At the r2SCAN level, WHfSi (I4mm) shows a density of states within about 0.2 eV of the Fermi level of 0.371 states/eV per atom, a mean Fermi velocity of 4.481 10⁵ m/s, a Drude plasma energy (mean over directions) of 3.628 eV, a Drude plasma energy (in the basal plane) of 3.613 eV, a Drude plasma energy (along c) of 3.657 eV and a resistivity times mean free path, ρλ (mean over directions) of 21.05 10⁻¹⁶ Ω m².
According to LDA, cubic LiGa3 (Pm-3m, No. 221) has a density of states within about 0.2 eV of the Fermi level of 0.318 states/eV per atom and a mean Fermi velocity of 13.03 10⁵ m/s.
According to revTPSS, hexagonal MoP has a density of states within about 0.2 eV of the Fermi level of 0.380 states/eV per atom and a mean Fermi velocity of 6.353 10⁵ m/s.
According to r2SCAN, tetragonal CaNi2P2 (I4/mmm, No. 139) has a density of states within about 0.2 eV of the Fermi level of 0.420 states/eV per atom, a Drude plasma energy (mean over directions) of 4.677 eV, a Drude plasma energy (in the basal plane) of 4.352 eV, a Drude plasma energy (along c) of 5.268 eV, a resistivity times mean free path, ρλ (mean over directions) of 12.37 10⁻¹⁶ Ω m² and a resistivity times mean free path, ρλ (in the basal plane) of 13.80 10⁻¹⁶ Ω m².